r²SCAN gives BaSn(AsO4)2 (space group C2/m) a number of electrons in occupied 4s states per As atom of 0.5, a centre of gravity of the occupied As 4s states with respect to the top of the valence band of -8.24 eV, a number of electrons in occupied 4p states per As atom of 1.2, a centre of gravity of the occupied As 4p states with respect to the top of the valence band of -4.37 eV, a number of electrons in occupied 2p states per O atom of 5.0 and a centre of gravity of the occupied O 2p states with respect to the top of the valence band of -2.13 eV.